Computed values

HSE06 + SOC predicts that electrons in Be2ZnS3 [Fdd2, No. 43] has a S at carrier concentration 1e+18 cm⁻³ and T = 300 K of -392 uV/K, a S at carrier concentration 1e+19 cm⁻³ and T = 300 K of -209 uV/K, a S at carrier concentration 1e+20 cm⁻³ and T = 300 K of -101 uV/K and a S at carrier concentration 1e+21 cm⁻³ and T = 300 K of -30 uV/K.
r2SCAN+rVV10 predicts that HfTiN2Br2 [Pmm2] has a theoretical band gap of 1.30 eV.